Calculations on Na₃Sc₃ZrSe₈ (R3̄m, No. 166) with r2SCAN yield a zz component of the Na electric-field-gradient tensor in its principal axis system of -0.24 ×10²¹ V/m², a η of the EFG at Na of 0.38, a magnitude of the Na quadrupole coupling constant of 0.609 MHz, a maximum sodium nuclear quadrupole resonance (NQR) frequency of 0.312 MHz, a zz component of the Sc electric-field-gradient tensor in its principal axis system of -0.21 ×10²¹ V/m² and a η of the EFG at Sc of 0.87.

Calculations on Mo2Fe3B2 (Cmmm) with r²SCAN + spin-orbit coupling yield a magnetocrystalline anisotropy constant of 0.52 MJ/m³, a magnetocrystalline anisotropy energy of 0.084 meV per magnetic atom, an anisotropy field of 1.1 T, a magnetic hardness parameter κ of 0.67, an upper bound on (BH)_max of 286 kJ/m³ and a spin-only magnetisation of 1.20 T.

Calculations on SrHgHfZrO6 (Pc) (temperature: 300) with HSE06 yield a κ_L,c (300 K, BTE, HSE06) of 2.24 W/(m·K).

With r2SCAN, we obtain for La₆GaSn₂ (P6̄2m, No. 189) a bulk elastic modulus of 45 GPa.

Calculations on Al₂BiAs (I4̄2d, No. 122) (at 600 K) with r²SCAN+rVV10 yield a heat-carrier mean free path (median) of 170 nm, a median v_g of heat-carrying phonons of 2.1 km/s and a median lifetime of heat-carrying phonons of 69 ps.

With PBEsol, we obtain for Hf₂CoCuGe₂ (P3m1, No. 156) (remark: without LO-TO splitting) an ω_max(Γ) of 265 cm⁻¹.

With r2SCAN, we obtain for LaAl₂C₂ (P3̄m1, No. 164) a Bader volume averaged over La sites of 20.8 Å3, a Bader volume averaged over Al sites of 4.8 Å3 and a Bader volume averaged over C sites of 19.9 Å3.

Calculations on MgGa₂Zn₂ (I4/mmm, No. 139) with MACE-MPA-0 (machine-learned potential) yield a lowest optical phonon frequency at Γ (imaginary shown as negative) of 69.58 cm⁻¹.

With r²SCAN+U, we obtain for BiMn6O8(PO4) (F-43m) a slope of ln(magnetic moment) vs. ln(volume) of 0.25 and a bulk modulus under hydrostatic loading of 161 GPa.

With r²SCAN+rVV10, we obtain for RbCdInBr6 (P312) an electron effective mass of 0.62 m_e.

With r2SCAN, we obtain for Zn₃In₂N₄ (I4/mmm, No. 139) a mass density of 6.22 g/cm^3, an energy above the convex hull of competing phases of 298 meV atom⁻¹, a cohesive energy of the solid of 2.91 eV/atom and a density of states at the Fermi level of 0.13 per eV per atom.

Calculations on SmAl₂C₂ (P6₃/mmc, No. 194) with r2SCAN yield a ratio of the second-largest to the largest principal plasma energy of 0.75, a solar absorptivity of a planar surface of 65 %, a daylight transmittance at a film thickness of 200 nm of 2 %, a plasmonic quality factor −ε_1/ε_2 at 555 nm of 0.00 and a reflectance R at λ = 555 nm of 36 %.